Calculated properties

CsZn2BO3Cl2 (R32) by r2SCAN -> hole effective mass in the ab plane 1.5 m_0
BiAgTe2 (Pnma) by r2SCAN+rVV10 -> effective hole mass parallel to a 0.52 m_0, effective hole mass parallel to b 1.0 m_0, hole effective mass along c 1.6 m_0
FrTlI2 (R-3m) by r2SCAN+rVV10 -> hole effective mass in the ab plane 1.7 m_0, hole effective mass along c 2.6 m_0
Pu2NpCs2S6 (C2/m) by r2SCAN+rVV10 -> effective hole mass parallel to b 8.4 m_0, effective hole mass parallel to a 18 m_0
Rh3InCa2O8 (R3m) by r2SCAN -> hole effective mass in the ab plane 3.7 m_0, hole effective mass along c 7.6 m_0
Ni2HTeO6 (P1) by r2SCAN+U -> hole effective mass m_h* at 14° to the [10−1] axis 2.0 m_0, effective hole mass at 14 degrees from the direction perpendicular to the a–c plane 5.3 m_0, hole effective mass m_h* at 12° to the [111] axis 7.8 m_0
Th(AsO4)F (C2/m) by r2SCAN -> hole effective mass at 14° from the normal to the ab plane 1.8 m_0, hole effective mass at 14 degrees from the crystallographic a direction 4.6 m_0, effective hole mass parallel to b 12 m_0
Ba3Bi2PuO9 (P-3m1) by r2SCAN -> hole effective mass in the ab plane 0.69 m_0, hole effective mass along c 3.1 m_0
ScPtF6 (P-1) by r2SCAN -> effective mass of holes at 20° to the b-axis 10 m_0, hole effective mass m_h* at 10° from [001] 38 m_0
TiMnTlTe3 (P21/m) by r2SCAN+rVV10 -> hole effective mass m_h* at 22° to the [101] axis 0.85 m_0, effective hole mass parallel to b 1.4 m_0, hole effective mass m_h* at 13° to the [10−1] axis 14 m_0
C20H36BrCuN4 (I-4m2) by r2SCAN+rVV10 -> hole effective mass along c 24 m_0
K3Zn2SnF9 (P-3m1) by r2SCAN -> hole effective mass in the ab plane 1.7 m_0, hole effective mass along c 2.0 m_0
SbF5 (C2/c) by r2SCAN+rVV10 -> hole effective mass m_h* at 6° to the [10−1] axis 4.5 m_0
C19H10O3 (P-1) by r2SCAN+rVV10 -> hole effective mass m_h* at 9° to the [01−1] axis 2.3 m_0, hole effective mass m_h* at 10° to the [1−1−1] axis 2.7 m_0, hole effective mass m_h* at 27° to the [111] axis 3.0 m_0
AlCs3O3 (P21/c) by r2SCAN -> hole effective mass m_h* at 4° from [001] 5.3 m_0, hole effective mass at 4 degrees from the direction perpendicular to the bc plane 35 m_0
C24H42As2Cl2Pd (P-1) by r2SCAN+rVV10 -> hole effective mass at 3 degrees from the crystallographic a direction 27 m_0
YRb2CsF6 (C2/m) by r2SCAN -> hole effective mass m_h* at 16° to the [101] axis 5.9 m_0, effective hole mass parallel to b 18 m_0, hole effective mass m_h* at 16° to the [10−1] axis 24 m_0
OsNaO2F2 (P21/c) by r2SCAN -> hole effective mass along c 0.78 m_0, effective hole mass parallel to b 6.5 m_0
Pa2SrBa3O9 (C2) by r2SCAN -> hole effective mass m_h* at 3° to the [101] axis 1.4 m_0, effective hole mass parallel to b 5.0 m_0, hole effective mass m_h* at 21° to the [10−1] axis 5.6 m_0
Na2CmF6 (P-3) by r2SCAN -> hole effective mass in the ab plane 9.3 m_0, hole effective mass along c 7.8 m_0
TlSbO4 (Cmmm) by r2SCAN -> hole effective mass along c 1.1 m_0, effective hole mass parallel to a 2.8 m_0, effective hole mass parallel to b 14 m_0
CoZnLi2F6 (R3) by r2SCAN+U -> hole effective mass in the ab plane 25 m_0, hole effective mass along c 22 m_0
ordered LaI0.5Br2.5 (Pm) by r2SCAN+rVV10 -> hole effective mass m_h* at 2° to the [101] axis 1.0 m_0, effective hole mass parallel to b 1.4 m_0, effective mass of holes in the [10−1] direction 7.8 m_0
C14H11NO3 (P21) by r2SCAN+rVV10 -> hole effective mass at 18° from the normal to the ab plane 7.2 m_0, hole effective mass at 18 degrees from the crystallographic a direction 14 m_0, effective hole mass parallel to b 14 m_0